Simulation summary

| compound | space group | method | result |
|---|---|---|---|
| TiGe | #216 | DFT (PBE) | unit-cell volume 199.5 Å³; number of atoms in the cell 8; volume per atom 24.94 Å³ |
| Au₂PoS | #8 | r2SCAN+rVV10 | cell volume (Z = 2) 195.4 Å³ |
| γ-Na₂BeF₄ | - | r2SCAN+rVV10 | volume of the conventional unit cell 335.4 Å³; number of formula units Z 4; volume per atom 11.98 Å³ |
| hcp Mg | P63/mmc | PET-OMAD-S (machine-learned potential) | cell volume 44.82 Å³; number of atoms in the cell 2 |
| Fe2NiRu5 | I4/mmm | DFT (PBEsol) | volume of the conventional unit cell 195.1 Å³; number of atoms in the cell 16 |
| Sr₄FeO₅ | #31 | r2SCAN+U | unit cell volume (Z = 2) 321.6 Å³; volume per atom 16.08 Å³ |
| Al₃PAs₂ | #164 | PET-OMat-S (machine-learned potential) | volume of the conventional unit cell (Z = 1) 107.0 Å³ |
| Ir₄Zn₃Si | #139 | PET-MAD-S 1.6 (machine-learned potential) | unit cell volume 212.4 Å³; number of atoms in the cell 16; volume per atom 13.27 Å³ |
| CaCu₄Tl | #216 | DFT (PBEsol) | unit-cell volume 369.6 Å³; number of atoms in the cell 24; volume per atom 15.40 Å³ |
| KFe₂S₃ | #63 | r2SCAN meta-GGA | volume of the conventional unit cell 596.2 Å³; number of formula units Z 4 |
| Zr₂TaSiC₄ | #156 | DFT (PBEsol) | unit-cell volume 112.3 Å³; number of atoms in the cell 8 |
| GeAs₂Te₄ | #166 | rev-vdW-DF2 | volume of the conventional unit cell (hexagonal axes) 583.7 Å³; number of atoms in the cell 21 |
| HfTiSi2 | Pmc21 | DFT (PBE) | conventional cell volume 129.2 Å³; number of atoms in the cell 8 |
| Li₂MgGeSe₂S₂ | #5 | PET-OMat-S+D3(BJ) (machine-learned potential) | cell volume V (16 atoms) 349.5 Å³; volume per atom 21.84 Å³ |
| RbTe | P-62m | DFT (PBEsol) | unit-cell volume 538.1 Å³; number of atoms in the cell 12 |
| MgMnCu₄Cd₂ | #123 | r2SCAN meta-GGA | conventional cell volume 119.7 Å³; number of atoms in the cell 8 |